First-principles data

formula & symmetry & case & functional & result \\
\hline
intermetallic Y5CoHg4 & #123 & - & PBEsol & ΔHf -0.5 eV atom⁻¹ \\
Sc5Co4In & P4/mmm & - & r²SCAN & electric field gradient Vzz at In -7.78 ×10²¹ V/m²; ηQ(In) 0.00; magnitude of e²qQ/h at the In site 145 MHz; highest ν_NQR(In) 24.2 MHz \\
intermetallic YCuSn2 & #129 & - & r²SCAN & small-sphere absorption in water over the 400–700 nm range 20 μm²/μm³; small-sphere absorption in water over the 700–1350 nm range 3.8 μm²/μm³ \\
La6SnSe3S2 & #12 & - & r2SCAN+rVV10 & ΔHf -2.1 eV atom⁻¹ \\
CaMgVI6 (calcium magnesium vanadium iodide) & #149 & - & HSE06+D3 & highest phonon frequency at q = 0 for the cell used in the calculation 228.3 1/cm; largest atomic spin magnetic moment 2.676 μ_B; Mg2VI6–Ca2VI6 mixing energy (P-31m endmembers as reference) 5.213 meV per atom \\
CaPrNi2O6 (calcium praseodymium nickel oxide) & #11 & (121) surface plane & r²SCAN & work function Φ 6.1 eV \\
SnNbS2 (tin niobium sulfide) & #194 & - & r²SCAN & vibrational contribution to the free energy at 50 K 40 meV per atom; vibrational contribution to the free energy at 100 K 36 meV per atom; vibrational contribution to the free energy at 200 K 18 meV per atom; vibrational contribution to the free energy at 298 K -9 meV per atom; vibrational contribution to the free energy at 600 K -133 meV per atom; vibrational contribution to the free energy at 1000 K -356 meV per atom \\
(011)-oriented double perovskite LiLa2IrO6 surface & - & outermost layer O, subsurface La & r²SCAN & work function Φ 3.8 eV \\